Simulation summary

trigonal Be$_5$ZnO$_6$ (P31m, trigonal) was studied in PET-OMat-S (machine-learned potential), where its direction-averaged lattice contribution to the thermal conductivity at 300 K equals 36.17 W/(m K), its κ$_L$ perpendicular to c at 300 K equals 35.09 W/(m K), its lattice thermal conductivity κ$_L$ along c at 300 K equals 38.34 W/(m K) and its directionally averaged lattice thermal conductivity at 300 K without isotope scattering equals 37.44 W/(m K).
cubic NaMgAs (F-43m, cubic) was studied in PET-OMAD-S+D3(BJ) (machine-learned potential), where its direction-averaged lattice contribution to the thermal conductivity at 300 K equals 6.153 W/(m K) and its directionally averaged lattice thermal conductivity at 300 K without isotope scattering equals 6.197 W/(m K).